Computed values

Compound & Symmetry & Case & Method & Remark & Result \\
\hline
HfTiTaPd & P4mm & (110) surface, 11.4 Å film & r2SCAN+SOC & doubtful: it includes the strain energy of another functional's geometry & surface energy σ 2.14 J/m^2 \\
Hf2ZrBi & P4/mmm & - & DFT-r2SCAN & - & ε″ (interband, 3 eV) 15; ε″ (interband, 5 eV) 15 \\
CaLaIr4 & F-43m & - & DFT-r2SCAN & - & L* (CIELAB colour) 86; CIELAB a* 0.00; CIELAB b* (+ yellow, − blue) 5; CIELAB chroma C* 5 \\
TlGeTe2 & P21/c & (110) surface & DFT-r2SCAN & - & surface IP 4.54 eV \\